Computed values

Calculations on the interface of Pb0.5Sr0.5SnO3 with SrZrO3 grown on Pb0.5Sr0.5SnO3(001) with a dielectric-dependent hybrid+SOC (remark: this method failed a lab check: barrier for electrons) yield a conduction band offset of SrZrO3 with respect to Pb0.5Sr0.5SnO3 of 1.707 eV.
With HSE06+SOC, we obtain for the interface of Cd0.5625Zn0.4375Te with MgTe grown on Zn0.5Cd0.5Te(001) a conduction band offset of MgTe with respect to Cd0.5625Zn0.4375Te of 0.814 eV, a valence band offset of Cd0.5625Zn0.4375Te with respect to MgTe of 0.708 eV, a computed Eg(Zn0.4375Cd0.5625Te) of 1.50 eV and a computed Eg(MgTe) of 3.02 eV.
With HSE06+SOC, we obtain for Si0.1875Ge0.8125/Si0.5Ge0.5 on Si0.5Ge0.5(001) a conduction band offset of Si0.5Ge0.5 with respect to Si0.1875Ge0.8125 of -0.173 eV, a valence band offset of Si0.1875Ge0.8125 with respect to Si0.5Ge0.5 of 0.329 eV, a computed Eg(Si0.1875Ge0.8125) of 0.812 eV and a computed Eg(Si0.5Ge0.5) of 0.968 eV.
With HSE06+SOC, we obtain for the interface of In0.5625Al0.1875Ga0.25As0.9375P0.0625 with Al0.375In0.625As grown on InP(001) a conduction band offset of Al0.375In0.625As with respect to In0.5625Al0.1875Ga0.25As0.9375P0.0625 of 0.181 eV, a valence band offset of In0.5625Al0.1875Ga0.25As0.9375P0.0625 with respect to Al0.375In0.625As of 0.0353 eV, a computed Eg(In0.5625Al0.1875Ga0.25As0.9375P0.0625) of 0.932 eV and a computed Eg(In0.625Al0.375As) of 1.15 eV.
Calculations on the interface of Ge0.21875Si0.78125 with Ge grown on Si0.75Ge0.25(001) with HSE06+SOC yield a conduction band offset of Ge with respect to Ge0.21875Si0.78125 of 0.370 eV, a valence band offset of Ge0.21875Si0.78125 with respect to Ge of -0.810 eV, a computed Eg(Si0.78125Ge0.21875) of 1.023 eV and a computed Eg(Ge) of 0.583 eV.
Calculations on NaNbO3/AgNbO3 on AgNbO3(001) with a dielectric-dependent hybrid+SOC (remark: this method failed a lab check: barrier for electrons) yield a conduction band offset of AgNbO3 with respect to NaNbO3 of -0.312 eV.
With HSE06+SOC, we obtain for InP/In0.6875Al0.3125P on AlP0.5625Sb0.4375(110) a conduction band offset of In0.6875Al0.3125P with respect to InP of 0.361 eV, a valence band offset of InP with respect to In0.6875Al0.3125P of 0.268 eV, a computed Eg(InP) of 1.43 eV and a computed Eg(In0.6875Al0.3125P) of 2.06 eV.
Calculations on the interface of SrHfO3 with BaSnO3 grown on SrHfO3(001) with a dielectric-dependent hybrid+SOC (remark: this method failed a lab check: barrier for electrons) yield a conduction band offset of BaSnO3 with respect to SrHfO3 of -3.248 eV.